- orthorhombic V3MoN4 (space group Fmm2): r2SCAN volume of the unit cell 284.5 Å³, number of formula units Z 4, volume per atom 8.890 Å³
- monoclinic CsHgHF6 (space group Cm): r2SCAN volume of the conventional unit cell 294.8 Å³, number of atoms in the cell 18
- MnBO3 (space group R-3c): r2SCAN cell volume (hexagonal axes) 269.2 Å³, number of formula units Z 6
- tetragonal Ru2CuNiAl4 (space group P4mm): TM volume of the conventional unit cell 102.2 Å³, number of atoms in the cell 8, volume per atom 12.77 Å³
- monoclinic Cs2CO3 (space group P2_1/c): PBE conventional cell volume 545.0 Å³, number of formula units Z 4
- In4AlP2Sb3 (space group R3m): PBEsol unit cell volume (hexagonal axes) 890.1 Å³, number of formula units Z 3
- CsCl-type YCu: r2SCAN volume of the unit cell 41.46 Å³, number of atoms in the cell 2
- monoclinic V2OF7 (space group Pc): r2SCAN+U+rVV10 cell volume V (20 atoms) 230.0 Å³
- orthorhombic LaCo2GeN (space group Cmcm): r2SCAN cell volume 296.6 Å³, number of formula units Z 4
- cubic TiTa (space group Pm-3m): PET-MAD-S 1.6 (machine-learned potential) volume of the unit cell 34.94 Å³, number of atoms in the cell 2
- CrMn3 (space group Pm-3m): MEAM (force field) unit cell volume (Z = 1) 49.80 Å³, volume per atom 12.45 Å³
- orthorhombic HfTiO4 (space group Pmn2_1): PET-OMat-S (machine-learned potential) volume of the conventional unit cell 140.2 Å³, number of atoms in the cell 12
- CsCl-type PdAl: PBEsol unit cell volume (Z = 1) 28.17 Å³
- hexagonal CoZn (space group P-6m2): PET-OMat-S (machine-learned potential) cell volume (Z = 1) 24.47 Å³, volume per atom 12.24 Å³
- tetragonal NaKSe (space group P4/nmm): PBEsol unit-cell volume (Z = 2) 180.7 Å³
- Rb2CrO3 (space group C2/c): HSE06 volume of the unit cell (Z = 4) 411.1 Å³